Within r2SCAN, double perovskite Ca₃WO₆ is found to have a pressure dependence ∂νi/∂P of the highest-frequency vibration of 4.7 cm-1/GPa, a Grüneisen parameter γi of the highest-wavenumber mode of 0.76, a min. Grüneisen γ (modes ≥ 50 cm-1) of 0.2 and a bulk modulus of 131 GPa. CaCN₂ [R3̄m] was studied in r2SCAN, where its pressure dependence ∂νi/∂P of the highest-frequency vibration equals 8.9 cm-1/GPa, its Grüneisen parameter γi of the highest-wavenumber mode equals 0.30, its min. Grüneisen γ (modes ≥ 50 cm-1) equals -0.08 and its bulk modulus equals 70 GPa. PdBe₅ [F4̄3m] was studied in r2SCAN, where its pressure dependence ∂νi/∂P of the highest-frequency vibration equals 7.2 cm-1/GPa, its Grüneisen parameter γi of the highest-wavenumber mode equals 1.25, its min. Grüneisen γ (modes ≥ 50 cm-1) equals 1.1 and its bulk modulus equals 152 GPa. GaAlS₃ [Cc] was studied in r2SCAN, where its pressure dependence ∂νi/∂P of the highest-frequency vibration equals 5.2 cm-1/GPa, its Grüneisen parameter γi of the highest-wavenumber mode equals 0.36, its min. Grüneisen γ (modes ≥ 50 cm-1) equals 0.1 and its bulk modulus equals 35 GPa.